Simulation summary

Compound & Space group & Theory & Result \\
\hline
hexagonal La$_{2}$O$_{2}$S & - & DFT-PBEsol & m$_{e}$* 0.93 m0 \\
Sn$_{4}$AuNi$_{2}$ & R$\bar{3}$m & DFT-r2SCAN & D$_{calc}$ 9.51 g/cm^3; energy above the convex hull of competing phases -8 meV/atom; E$_{coh}$ 3.86 eV atom⁻¹; DOS at E$_{F}$ 0.36 per eV per atom \\